First-principles data

| Formula | Space group | System | Theory | Remark | Enthalpy of solution of the dopant [eV] | Dopant solution energy at the solubility limit [eV] | ΔV per solute atom [Å^3] | Solute-vacancy binding energy [eV] |
|---|---|---|---|---|---|---|---|---|
| MgCu47Sn16 | Cm | dilute Mg solute | r²SCAN | with the Mg on Sn | -0.29 | 0.42 | -3.7 | -0.06 |
| monoclinic NbPd<sub>15</sub>B<sub>8</sub> | Cm, monoclinic | dilute Nb impurity | r²SCAN | - | 0.58 | 2.32 | 3.8 | 0.50 |